DFT results

rhombohedral Pb2SnIn3Sb3 (space group R3) by DFT (PBEsol) -> DOS within ~0.4 eV of E_F 0.406 states/eV per atom, arithmetic mean of the Voigt and Reuss shear moduli 18.11 GPa, modulus of elasticity (Hill average) 47.42 GPa, highest zone-center phonon frequency of the computed cell 131.7 cm-1, mixing enthalpy with respect to P3m1 InSnSb and P3m1 InPbSb 2.191 meV/atom, VRH Poisson's ratio 0.309
orthorhombic Al3Hf2 (space group Fdd2) by LAK -> DOS within ~0.4 eV of E_F 0.451 states/eV per atom
rhombohedral ordered Sr0.375Ca0.625 (space group R-3m), neutral Sr vacancy (V(Sr)) (next to 3 Ca and 9 Sr), 32 atoms per supercell by DFT (PBEsol) -> DOS within ~0.4 eV of E_F 1.231 states/eV per atom
orthorhombic Sn2Fe (space group Fmmm) by HSE06 hybrid DFT -> DOS within ~0.4 eV of E_F 0.321 states/eV per atom, largest single-site spin moment (m_max) 2.928 Bohr magnetons; vs observed: Sn2Fe (C16 (CuAl2 type), I4/mcm): ordered moment = 1.64 μB (for Fe, 5 K)
trigonal TiTa2Si3C6 (space group P3m1), +3% equibiaxial strain in (11-20) by LAK (remark: doubtful: the average over energy may be far from the value at the Fermi level itself, and can even change the other way) -> DOS within ~0.4 eV of E_F 0.280 states/eV per atom
trigonal AlCo2Si2 (space group P-3m1), Ru incorporated on the Co sublattice (Ru(Co)), substituted fraction x = 1/12 by DFT (PBEsol) -> DOS within ~0.4 eV of E_F 0.365 states/eV per atom
monoclinic Mo5Si3 (space group C2/c), Zr incorporated on the Mo sublattice (Zr(Mo)) (6-fold site), substituted fraction x = 1/20 by DFT (PBEsol) -> DOS within ~0.4 eV of E_F 0.632 states/eV per atom
PdP3 (space group Im-3), B substituting for P, 1 in 24 by r²SCAN+rVV10 -> DOS within ~0.4 eV of E_F 0.365 states/eV per atom
tetragonal Sn2Al2Ba (space group I4/mmm), neutral antisite Sn on the Al sublattice (Sn(Al)), 25 atoms per supercell by DFT-LDA -> DOS within ~0.4 eV of E_F 0.368 states/eV per atom
hexagonal InTlSb4 (space group P6/mmm), neutral antisite In on the Tl sublattice (In(Tl)), 36 atoms per supercell by MS2 (remark: doubtful) -> DOS within ~0.4 eV of E_F 0.463 states/eV per atom
V6CuAg3 (space group Amm2) by DFT (PBEsol) (remark: doubtful: it relaxed to a cell whose proportions differ from the given one's by over 8%) -> DOS within ~0.4 eV of E_F 0.832 states/eV per atom, mixing enthalpy with respect to I4/mmm V3Cu2 and I4/mmm V3Ag2 26.85 meV/atom
rhombohedral Zr3Hf2C2N3 (space group R3m) by mBEEF (remark: doubtful) -> DOS within ~0.4 eV of E_F 0.212 states/eV per atom
monoclinic Bi4Ag4PbCa3 (space group Cm) by WC -> DOS within ~0.4 eV of E_F 0.128 states/eV per atom
orthorhombic Ga4Al4Ti4CdLi3 (space group Fmm2) by r²SCAN-L -> DOS within ~0.4 eV of E_F 0.397 states/eV per atom
L11 CuPt, Cd incorporated on the Pt sublattice (Cd(Pt)), 25% Cd-doped by DFT (PBEsol) -> DOS within ~0.4 eV of E_F 0.498 states/eV per atom
hexagonal AlTaTiN (space group P-6m2), neutral N vacancy (V(N)), 32 atoms per supercell by HSE06 hybrid DFT -> DOS within ~0.4 eV of E_F 0.316 states/eV per atom